DFT results

According to r²SCAN, Ca2Zr7O16 [R-3] has an in-plane (ab) electron effective mass of 6.6 m₀ and an electron mass parallel to the c-axis of 2.5 m₀.
According to r2SCAN+rVV10, triclinic C$_8$H$_5$CuN$_7$O$_2$ [P$\bar{1}$] has an electron m* at 13° relative to the a axis of 40 m₀.
According to r²SCAN, monoclinic NaPdF$_3$ [P2$_1$/m] has an electron effective mass along [010] of 2.3 m₀, a CB effective mass m$_e$* at 17° from the a* direction of 3.8 m₀ and an electron effective mass at 17° from the c axis of 6.6 m₀.
At the r2SCAN+rVV10 level, Cs2ZrBi2 [Ibam] shows an electron mass parallel to the c-axis of 1.6 m₀, a m$_e$*[100] of 2.8 m₀ and an electron effective mass along [010] of 24 m₀.
According to r2SCAN+rVV10, trigonal InSnSe$_3$ [P$\bar{3}$1m] has an in-plane (ab) electron effective mass of 0.11 m₀ and an electron mass parallel to the c-axis of 0.20 m₀.
According to r²SCAN, tetragonal Na$_3$AmF$_8$ [I4/mmm] has an in-plane (ab) electron effective mass of 7.9 m₀ and an electron mass parallel to the c-axis of 13 m₀.
According to r2SCAN+rVV10, tetragonal K$_2$TeCl$_4$ [I4/mmm] has an in-plane (ab) electron effective mass of 0.57 m₀ and an electron mass parallel to the c-axis of 5.3 m₀.
At the r2SCAN+rVV10 level, monoclinic CsAgPuCl$_5$ [C2/c] shows an electron effective mass at 6° from the c axis of 14 m₀ and an electron effective mass along [010] of 25 m₀.
At the r2SCAN+rVV10 level, triclinic InSe$_3$ [P1] shows an electron m* at 25° relative to the a axis of 0.24 m₀, a m$_e$* at 16° from [1$\bar{1}$$\bar{1}$] of 1.0 m₀ and a m$_e$* at 11° from [01$\bar{1}$] of 2.7 m₀.
According to r2SCAN+rVV10, monoclinic Hg$_2$C$_2$S$_3$I$_4$ [P2$_1$/c] has a CB effective mass m$_e$* at 20° from the a* direction of 1.2 m₀, an electron effective mass along [010] of 2.7 m₀ and an electron effective mass at 20° from the c axis of 6.2 m₀.
According to r2SCAN+U, monoclinic Li$_4$CoPdO$_6$ [C2] has a m$_e$* at 4° from [101] of 16 m₀, an electron effective mass along [010] of 16 m₀ and a m$_e$* at 4° from [10$\bar{1}$] of 23 m₀.
At the r²SCAN level, monoclinic Na$_2$CaPd$_2$O$_6$ [C2/m] shows an electron effective mass along [010] of 1.9 m₀, an electron m* at 15° relative to the a axis of 2.0 m₀ and an electron effective mass in a direction tilted 15 degrees from the perpendicular to the ab plane of 4.3 m₀.